When TaCo4Al5 (P4/mmm) is calculated with r2SCAN, the volume of the conventional unit cell (Z = 1) is 122.9 Å³.

We ran LDA on SrPbW2O8 (I-4) and found that its volume of the conventional unit cell is 334.5 Å³, its number of atoms in the cell is 24 and its volume per atom is 13.94 Å³.

When B2 ScPt (Pm-3m, cubic) is calculated with PET-OMat-S (machine-learned potential), the volume of the conventional unit cell (Z = 1) is 36.16 Å³.

When Sr2CoC4 (P-1, triclinic) is calculated with r2SCAN, the volume of the conventional unit cell is 226.1 Å³, the number of formula units Z is 2 and the volume per atom is 16.15 Å³.

When ordered ZnSe0.25S0.75 (P-43m, cubic) is calculated with PET-MAD-S 1.6 (machine-learned potential), the volume of the conventional unit cell (8 atoms) is 162.8 Å³.

We ran r2SCAN on ScAl2N3 (Amm2, orthorhombic) and found that its volume of the conventional unit cell is 264.9 Å³ and its number of atoms in the cell is 24.

We ran r²SCAN+rVV10 on K3Be2ZnAs3 (P-62m, hexagonal) and found that its volume of the conventional unit cell (9 atoms) is 211.5 Å³.

We ran r2SCAN on NaAg2 (Fd-3m, cubic) and found that its volume of the conventional unit cell (24 atoms) is 497.7 Å³ and its volume per atom is 20.74 Å³.